Y4Sb3Te5 [P-42m] was studied in the Boltzmann equation for a metal (r²SCAN, scaled by Ziman's formula, with PBEsol's spin-orbit correction), where its ρph(77 K) from Ziman's formula (r2SCAN, with any SOC correction) equals 4.40 micro-ohm cm.